First-principles data

Calculations on Ca3Se2S (Immm, #71) (at 300 kelvin) with r²SCAN+rVV10 yield a median phonon MFP for thermal transport of 43 nm, a median speed of heat-carrying phonons of 2.7 km s⁻¹ and a κ-weighted median phonon relaxation time of 16 ps.

With DFT-r2SCAN, we obtain for pyroxene CaZnGe2O6 (at 300 kelvin) a median phonon MFP for thermal transport of 23 nm, a median speed of heat-carrying phonons of 3.1 km s⁻¹ and a κ-weighted median phonon relaxation time of 6.7 ps.